First-principles data

With PET-OMat-S+D3(BJ) (machine-learned potential), we obtain for a sheet of BiAsSe2Te (two layers, parallel, Te over Bi) a bilayer E_bind per unit area of 0.380 J/m^2.